DFT results

| compound | symmetry | case | functional | net magnetic moment μ [μB per atom] | observed |
|---|---|---|---|---|---|
| Cs16Cu15AuSe16 | C2/m | - | HSEsol | 0.00 | - |
| Pd4Ni | I4/mmm | - | PBEsol | 0.42 | - |
| Pt2GaSe5F | P2_1/m | - | r2SCAN+rVV10 | 0.00 | - |
| V3ZnN | Cmcm | - | r2SCAN | 0.00 | - |
| Li2NbCl6 | Pnnm | - | r2SCAN | 0.00 | - |
| Fe3RhO | Pm-3m | - | r2SCAN | 1.92 | - |
| LaYCo6 | R3m | - | r2SCAN | 1.01 | - |
| In2ThN2 | Cm | - | r2SCAN | 0.00 | - |
| ScHf2C3 | P-3m1 | - | r2SCAN | 0.00 | - |
| columbite-type ZnV2O6 | - | - | r2SCAN+U | 0.00 | - |
| SnV2S6 | C2/m | spins ferromagnetic | LDA | 0.13 | - |
| rock-salt InAs | Fm-3m | - | r2SCAN | 0.00 | - |
| TiPo3O8 | Ia-3 | - | HSE06 | 0.00 | - |
| Sr3LaCo2Ta2O12 | Pm | - | r2SCAN+U | 0.00 | - |
| tetragonal KO2 | I4/mmm | - | PBE+D3 | 0.33 | - |
| YIrSi | P2_13 | - | r2SCAN | 0.00 | - |
| CrAu7Bi | C2/m | - | r2SCAN | 0.00 | - |
| FeIn2SnO6 | R-3 | spins ferromagnetic | PBEsol+U | 0.43 | - |
| Y2Co3Al | P6_3/mmc | - | r2SCAN | 0.66 | - |
| Zr5RhCu4 | P4/mmm | - | r2SCAN | 0.00 | - |
| ZrCo4Rh | F-43m | - | r2SCAN | 1.19 | - |
| Au3In2Ga | Cmcm | - | r2SCAN | 0.00 | - |
| Ba8Au2Zn | P1 | - | r2SCAN | 0.03 | - |
| CuVO3F | P-1 | - | r2SCAN+U | 0.00 | - |
| Sr3Cu2TaO9 | P-3m1 | - | r2SCAN | 0.00 | - |
| LaCoNiAs2 | P4/nmm | - | r2SCAN | 0.20 | - |
| Cu2CrGeSe4 | I-42m | on the lattice of Cu2CrSiSe4 | r2SCAN | 0.50 | - |
| Co2FeAl | Fm-3m | - | LDA | 1.20 | saturation moment per atom 1.32 μB (low temperature compared to Tc, SQUID magnetometry) |
| CsCeHgS3 | Cmcm | - | r2SCAN+rVV10 | 0.00 | - |
| NbSi4N7 | F-43m | - | r2SCAN | 0.00 | - |
| Fe4Pd15Bi | P4/mmm | - | r2SCAN | 0.90 | - |
| NaBaYF6 | P3 | - | r2SCAN | 0.00 | - |